Computed values

BP (110) with a CuAu (101) overlayer
functional: r²SCAN+rVV10
remark: this method failed its lab check
work of separation: 2.10 J/m²
work of adhesion (at most twice the metal's surface energy): 2.10 J/m²
contact angle: 61 degrees

tetragonal Ba2ZrO4 (001)/rock-salt MgO (100) junction
functional: r²SCAN+rVV10 with HSE06 band edges
valence offset (film less substrate): -0.113 eV
conduction offset (film less substrate): -2.20 eV

Ca2CuZn2P3 [P63/mmc], wavelength: 248
functional: HSE06
refractive index at 248 nm on HSE06's bands: 2.45
birefringence at 248 nm on HSE06's bands: 0.427

La2MgZnTe5 (lanthanum magnesium zinc telluride) [Cmc2_1], La vacancy defect (VLa), site 4a at 0 0.11 0
functional: HSE06
remark: further charges may be stable
transition level above valence band (-1/-3): 0.57 eV
transition level below conduction band (-1/-3): 0.81 eV

MgMo2O2(PO4)2 [P-1], at 300 K
functional: r²SCAN+U
lattice thermal conductivity: 6.3 W/(m K)
isotopically pure lattice thermal conductivity: 6.3 W/(m K)
lattice thermal conductivity in 100 nm grains: 4.7 W/(m K)
lattice thermal diffusivity: 2.7 mm²/s
isochoric heat capacity: 2.31 MJ/(m³ K)
heat capacity weighted anharmonic linewidth percent of frequency: 1.8

Ti-Pd-In-Bi compound Ti2Pd2InBi [I-42d], (110) facet, 6.6 Å film
functional: r2SCAN
mean distance to the nearest neighbour: 2.631 Å
distance between the film's outermost nuclei: 4.963 Å
shortest distance between two atoms: 2.529 Å

NaTi4Te8 (sodium titanium telluride) [R-3m]
functional: r²SCAN+rVV10
remark: the magnetic order is undecided
magnetic moment: 0.1 μB/atom

Ti3V2O9 (titanium vanadium oxide) [C2/c], at 300 K
functional: r²SCAN+U
cubic forces at classical thermal displacements percent of harmonic: 15
four phonon percent of heat carrying phonons scattering: 7
tunnelling percent of conductivity: 15